Calculated properties

Within r2SCAN shifted to the HSE06 gap, Na5AuO4 (C2/m) is found to have a refractive index n (λ → ∞) of 1.82, a high-frequency dielectric constant ε∞ of 3.32, a n(589 nm) of 1.88, a Δn (long-wavelength limit) of 0.258, a birefringence at 589 nm of 0.298 and a Vd of 17.

BaSi7P10 (P1) was studied in r2SCAN shifted to the HSE06 gap, where its refractive index n (λ → ∞) equals 3.14, its high-frequency dielectric constant ε∞ equals 9.88, its n(589 nm) equals 3.57, its Δn (long-wavelength limit) equals 0.080, its birefringence at 589 nm equals 0.130 and its direct absorption edge (α = 1 μm⁻¹) equals 1.68 eV.

C28H28CdCl2N8 (P-1) was studied in r2SCAN+rVV10 shifted to the HSE06 gap, where its refractive index n (λ → ∞) equals 1.74, its high-frequency dielectric constant ε∞ equals 3.04, its n(589 nm) equals 1.78, its Δn (long-wavelength limit) equals 0.102, its birefringence at 589 nm equals 0.115 and its Vd equals 30.

C14H18BrNO3S (P-1) was studied in r2SCAN+rVV10 shifted to the HSE06 gap, where its refractive index n (λ → ∞) equals 1.71, its high-frequency dielectric constant ε∞ equals 2.93, its n(589 nm) equals 1.74, its Δn (long-wavelength limit) equals 0.164, its birefringence at 589 nm equals 0.182 and its Vd equals 36.

Within r2SCAN+U shifted to the HSE06 gap, MnGaTaO6 (P4_2nm) is found to have a refractive index n (λ → ∞) of 2.33, a high-frequency dielectric constant ε∞ of 5.45, a n(589 nm) of 2.45, a Δn (long-wavelength limit) of 0.125, a birefringence at 589 nm of 0.128 and a direct absorption edge (α = 1 μm⁻¹) of 3.31 eV.

Within r2SCAN+U shifted to the HSE06 gap, CeCmZr2O7 (Imma) is found to have a refractive index n (λ → ∞) of 2.04, a high-frequency dielectric constant ε∞ of 4.18, a n(589 nm) of 2.08, a Δn (long-wavelength limit) of 0.005, a birefringence at 589 nm of 0.008 and a Vd of 37.

Within r2SCAN shifted to the HSE06 gap, CsCdAsO4 (P2_1/m) is found to have a refractive index n (λ → ∞) of 1.72, a high-frequency dielectric constant ε∞ of 2.97, a n(589 nm) of 1.75, a Δn (long-wavelength limit) of 0.045, a birefringence at 589 nm of 0.046 and a Vd of 42.

Within r2SCAN+rVV10 shifted to the HSE06 gap, NdPmBr3 (C2/m) is found to have a refractive index n (λ → ∞) of 2.85, a high-frequency dielectric constant ε∞ of 8.12, a n(589 nm) of 2.92, a Δn (long-wavelength limit) of 0.233, a birefringence at 589 nm of 1.536 and a direct absorption edge (α = 1 μm⁻¹) of 1.11 eV.